DFT results

| Compound | Space group | Method | Result |
|---|---|---|---|
| ζ-Ta₄C₃ | R3̄m, No. 166 | PBE+D3(BJ) | unit cell volume (hexagonal axes, Z = 3) 255.7 Å³ |
| intermetallic Pt₂CoNi₉ | P4/mmm, No. 123 | PBEsol | cell volume (Z = 1) 134.9 Å³ |
| intermetallic MnFePd₃Ni₃ | Pmmm, No. 47 | r2SCAN | volume of the conventional unit cell (Z = 1) 103.1 Å³ |
| tantalum indium tin carbide (Ta₄InSnC₂) | P6̄m2, No. 187 | HSE06 | unit cell volume (Z = 1) 124.2 Å³; volume per atom 15.52 Å³ |
| Cs₂SnI₆ (cesium hexaiodostannate(IV)) | Fm3̄m, No. 225 | BLYP | volume of the conventional unit cell 1991 Å³; number of formula units Z 4; volume per atom 55.32 Å³ |
| lithium calcium yttrium sulfide (LiCaYS₃) | C2/m, No. 12 | r2SCAN | cell volume V (Z = 4) 509.3 Å³ |
| TiAgAl | P63/mmc | HISS | unit-cell volume 98.75 Å³; number of formula units Z 2 |
| pyrite-type rhodium diselenide | - | r2SCANh | unit-cell volume 220.8 Å³; number of formula units Z 4 |
| intermetallic La₂Rh₃Ni | R3̄m, No. 166 | optB86b-vdW | cell volume (hexagonal axes, Z = 3) 322.8 Å³ |
| intermetallic Cu₅Ga₃ | Cmcm, No. 63 | r2SCAN | volume of the conventional unit cell (Z = 4) 406.1 Å³ |
| barium oxide (Ba₂O) | P4/nmm, No. 129 | r2SCAN | unit cell volume 250.0 Å³; number of atoms in the cell 6; volume per atom 41.66 Å³ |
| ScAlN2 | R-3m | PBE | volume of the unit cell (hexagonal axes) 239.5 Å³; number of formula units Z 6 |
| Hg₃ZnSe₂Te₂ | R3m, No. 160 | HSE12 | volume of the unit cell (hexagonal axes, 24 atoms) 734.5 Å³ |
| scandium silver selenide (ScAgSe₂) | R3m, No. 160 | SevenNet-l3i5+D3(BJ) (machine-learned potential) | cell volume V (hexagonal axes, Z = 3) 278.8 Å³; volume per atom 23.23 Å³ |
| lithium thallium gallium selenide (Li₂TlGaSe₄) | I4̄, No. 82 | PBEsol | volume of the conventional unit cell 397.7 Å³; number of atoms in the cell 16; volume per atom 24.86 Å³ |
| magnesium scandium hafnium nitride (MgSc₂HfN₄) | P2/m, No. 10 | SOGGA | volume of the conventional unit cell 88.14 Å³; number of formula units Z 1 |